According to DFT (PBE), orthorhombic MnPtAu [No. 44] has a unit cell volume of 95.52 Å³ and a number of formula units Z of 2.
At the PET-OMat-S+D3(BJ) (machine-learned potential) level, monoclinic Ca4Mg2SSe5 [No. 12] shows a unit cell volume (24 atoms) of 555.4 Å³.
According to SevenNet-0 (machine-learned potential), NbWV2O8 [Cmm2] (remark: doubtful: it relaxed to a cell whose proportions differ from the given one's by over 8%) has a unit cell volume of 277.5 Å³, a number of formula units Z of 2 and a volume per atom of 11.56 Å³.
According to PET-MAD-S 1.6 (machine-learned potential), orthorhombic InAlS2 [No. 46] has a unit cell volume of 387.0 Å³, a number of formula units Z of 4 and a volume per atom of 24.19 Å³.
According to DFT (PBEsol), tetragonal Ca2AgCd [No. 123] has a unit cell volume of 101.8 Å³, a number of formula units Z of 1 and a volume per atom of 25.45 Å³.
At the DFT (r2SCAN) level, trigonal RuIrCu2 [No. 164] shows a unit cell volume (8 atoms) of 103.7 Å³ and a volume per atom of 12.96 Å³.
According to PET-OMat-S (machine-learned potential), rhombohedral Na3LuCl6 [No. 146] has a unit cell volume (hexagonal axes, Z = 3) of 795.3 Å³.
According to PET-OMAD-S (machine-learned potential), orthorhombic CsRbHgGeSe4 [No. 23] has a unit cell volume of 482.8 Å³, a number of atoms in the cell of 16 and a volume per atom of 30.18 Å³.
At the DFT-LDA level, orthorhombic SnGeSeTe [No. 25] shows a unit cell volume of 107.6 Å³, a number of formula units Z of 1 and a volume per atom of 26.90 Å³.
According to DFT (PBEsol), tetragonal LaNi2Ge2 [No. 139] has a unit cell volume of 168.8 Å³ and a number of atoms in the cell of 10.
According to hybrid DFT (HSE06), rhombohedral LiScPb2O6 [No. 146] has a unit cell volume (hexagonal axes) of 374.7 Å³ and a number of formula units Z of 3.
At the DFT (r2SCAN) level, HfNb2VC4 [I4/mmm] shows a unit cell volume of 176.5 Å³ and a number of formula units Z of 2.